According to r2SCAN+rVV10, hexagonal W2MoS6 (P63/mcm) has a magnetic moment per formula unit of 0.00 μB. According to r2SCAN+rVV10, BPTeSe3 (P1) has a magnetic moment per formula unit of 0.00 μB. At the DFT (r2SCAN) level, Ba2C6(CN2) (P-3m1) shows a magnetic moment per formula unit of 0.00 μB. At the DFT (r2SCAN) level, orthorhombic Ag7CuCr8Zr8S32 (Fmm2) shows a magnetic moment per formula unit of 0.00 μB. At the hybrid DFT (HSE06) level, triclinic TlLa2CuW4O16 (P1) shows a magnetic moment per formula unit of 0.00 μB. According to r2SCAN+rVV10, orthorhombic CoMnTe2 (Pccm) has a magnetic moment per formula unit of 0.00 μB. According to DFT (r2SCAN), orthorhombic YIrAl (Pnma) has a magnetic moment per formula unit of 0.00 μB. According to DFT (r2SCAN), MgV3O4 (I4/mmm) has a magnetic moment per formula unit of 0.00 μB. At the DFT (r2SCAN) level, orthorhombic ZrTiRu2N4 (Pmmm) (remark: another spin order may be lower) shows a magnetic moment per formula unit of 0.91 μB. At the optPBE-vdW level, D019 Fe3Ge (P63/mmc) shows a magnetic moment per formula unit of 6.17 μB. According to DFT (r2SCAN), orthorhombic Ce3Mn4Pb4 (Immm) (remark: the magnetic order is undecided) has a magnetic moment per formula unit of 1.11 μB. According to r2SCAN+rVV10, monoclinic NH4VHCl2 (P21/m) has a magnetic moment per formula unit of 0.00 μB. At the DFT (r2SCAN) level, monoclinic AgSb2Se3Br (P21/m) shows a magnetic moment per formula unit of 0.00 μB. According to DFT (r2SCAN), HfCoSi (Pnma) has a magnetic moment per formula unit of 0.8 μB. According to HSE06+D3, Na2ZrCl6 (R-3) has a magnetic moment per formula unit of 0.00 μB. At the r2SCAN+rVV10 level, tetragonal KNaAl2Te4 (P4/mcc) shows a magnetic moment per formula unit of 0.00 μB. At the DFT (r2SCAN) level, CoTe3 (P21/c) shows a magnetic moment per formula unit of 0.46 μB. According to DFT (r2SCAN), Ca3Sc8ThO16 (Pmn21) has a magnetic moment per formula unit of 0.00 μB. At the r2SCAN+rVV10 level, rhombohedral CNI (R3m) shows a magnetic moment per formula unit of 0.00 μB. At the DFT (r2SCAN) level, V10Co (C2/m) shows a magnetic moment per formula unit of 1.23 μB. According to r2SCAN+rVV10, AgCuSe2 (C2/m) has a magnetic moment per formula unit of 0.00 μB. According to r2SCAN+rVV10, tetragonal Pr2CuBi4 (P-4m2) (remark: 4f moments left out) has a magnetic moment per formula unit of 0.00 μB. According to r2SCAN+rVV10, Cu2Ni3S4 (I-42d) has a magnetic moment per formula unit of 0.00 μB. According to DFT (PBEsol), orthorhombic RhCoNi3 (Imm2) (remark: another spin order may be lower) has a magnetic moment per formula unit of 4.49 μB. According to r2SCAN+rVV10, cubic VCu7 (Fm-3m) (remark: another spin order may be lower) has a magnetic moment per formula unit of 3.03 μB. At the DFT (r2SCAN) level, orthorhombic Ca2Pt3Si5 (Ibam) shows a magnetic moment per formula unit of 0.00 μB. According to MS2, hematite (ferric oxide) has a magnetic moment per formula unit of 2.0 μB. At the PBE0 level, LiAlF4 (F-43m) shows a magnetic moment per formula unit of 0.00 μB. At the r2SCAN+U+rVV10 level, monoclinic Bi2FePdO6 (P21/c) shows a magnetic moment per formula unit of 0.00 μB. According to r2SCAN+U, LiMn2Cr3O8 (R3m) has a magnetic moment per formula unit of 7.0 μB. According to DFT (r2SCAN), monoclinic Li4Ca3Si2N6 (C2/m) has a magnetic moment per formula unit of 0.00 μB. According to DFT (r2SCAN), cubic Ti2Rh6B (Fm-3m) has a magnetic moment per formula unit of 0.00 μB.